First-principles data

We ran r2SCAN on a (010)-oriented Ag(AsF6)F surface (space group Pnma, no. 62) (outermost layer 2 F, subsurface AgAsF3, from the bulk band edges) and found that its surface EA is 8.02 eV.
We ran r²SCAN+rVV10 on the monoclinic NdPO4(001)/hexagonal SrIn2P2(0001) interface and found that its work of interfacial separation is 0.77 J/m^2, its shortest distance across the interface is 2.23 Å and its dipole potential step across the interface is -0.23 eV.